* TaNbO5 (Cc): r2SCAN SOC-corrected cohesive energy 6.95 eV per atom